compound & symmetry & functional & result \\
\hline
Zn$_2$AuMg & #139 & PET-MAD-S 1.6 (machine-learned potential) & conventional cell volume 126.4 Å³; number of atoms in the cell 8; volume per atom 15.81 Å³ \\
SiGe & I-4m2 & r²SCAN & unit cell volume 257.7 Å³; number of atoms in the cell 12 \\
Sc$_{15}$La$_{17}$O$_{48}$ & #2 & r²SCAN & volume of the conventional unit cell (80 atoms) 1087 Å³ \\
Bi$_2$SeS$_3$ & #8 & rev-vdW-DF2 & unit cell volume 595.5 Å³; number of formula units Z 4 \\
In$_5$Co$_2$La & #71 & r²SCAN & conventional cell volume 348.5 Å³; number of formula units Z 2 \\
PdTiGeSi & #31 & PET-MAD-S 1.6 (machine-learned potential) & cell volume V 128.0 Å³; number of formula units Z 2; volume per atom 16.00 Å³ \\
fcc Pd & - & SCAN & volume of the unit cell (4 atoms) 59.28 Å³; volume per atom 14.82 Å³ \\
Y2IrPtGa4 & Amm2 & r²SCAN & volume of the conventional unit cell 293.0 Å³; number of atoms in the cell 16 \\
Ba & Im-3m & GGA-PBE & cell volume (2 atoms) 127.2 Å³ \\
Cs2Hg6S7 & P42nm & HSEsol & volume of the unit cell 807.0 Å³; number of atoms in the cell 30 \\
CdHgTe2 & P3m1 & Stillinger-Weber (force field) & cell volume V (16 atoms) 541.4 Å³ \\
Pt$_3$Zr$_5$ & #115 & PET-MAD-S 1.6 (machine-learned potential) & unit cell volume (8 atoms) 153.3 Å³ \\
B8 AlP & - & r²SCAN & cell volume V (4 atoms) 63.71 Å³ \\
Ta2Pd3Ru3Si4 & I4/mmm & OFR2 & unit cell volume 332.4 Å³; number of formula units Z 2 \\
GaAl3 & Cmmm & SCAN+rVV10 & volume of the unit cell 129.8 Å³; number of atoms in the cell 8 \\
MnBiCa$_2$Te$_4$ & #74 & r²SCAN & cell volume V 1002 Å³; number of atoms in the cell 32 \\
LuScB2O6 & R-3 & r²SCAN & conventional cell volume (hexagonal axes, Z = 3) 318.7 Å³; volume per atom 10.62 Å³ \\
PaCs$_3$Cl$_7$ & #8 & r2SCAN+rVV10 & unit cell volume (Z = 2) 818.2 Å³ \\
Pd$_6$Pt$_3$Al$_2$Li & #12 & HSE & unit cell volume (Z = 2) 347.2 Å³ \\
SrBaF4 & P4/mmm & PET-MAD-S 1.6 (machine-learned potential) & conventional cell volume 107.7 Å³; number of formula units Z 1; volume per atom 17.95 Å³ \\
C$_3$H$_5$I$_5$NNb & #33 & rVV10 & volume of the conventional unit cell 1399 Å³; number of formula units Z 4 \\
HgCd$_3$S$_4$ & #6 & Stillinger-Weber (force field) & unit cell volume 199.3 Å³; number of formula units Z 1 \\
ordered Zr$_{0.5}$Ti$_{2.5}$C$_2$ & #156 & DFT-LDA & cell volume (10 atoms) 122.7 Å³ \\
Ru$_3$Ta$_2$La & #123 & PET-OMAD-S (machine-learned potential) & unit cell volume 105.0 Å³; number of formula units Z 1 \\
NbSnSrNaO$_6$ & #4 & r2SCAN+rVV10 & unit cell volume 249.6 Å³; number of formula units Z 2 \\
NiPdGe$_2$ & #26 & SevenNet-l3i5 (machine-learned potential) & cell volume V 120.6 Å³; number of formula units Z 2 \\
cristobalite-type BPO$_4$ & - & LAK & cell volume (12 atoms) 125.3 Å³ \\
Li$_2$NaSb & #225 & r2SCAN+rVV10 & volume of the unit cell 310.7 Å³; number of atoms in the cell 16 \\
AlRhCo$_2$ & #123 & r²SCAN & unit cell volume 49.92 Å³; number of formula units Z 1 \\
C$_{11}$H$_{15}$CrN$_2$O$_{10}$ & #15 & r2SCAN+rVV10 & unit cell volume 1401 Å³; number of atoms in the cell 156 \\
Li$_5$NBr$_2$ & #71 & MACE-MPA-0 (machine-learned potential) & cell volume (16 atoms) 277.3 Å³ \\
Sc2Co3Pt & R-3m & r²SCAN & cell volume V (hexagonal axes) 264.8 Å³; number of atoms in the cell 18; volume per atom 14.71 Å³ \\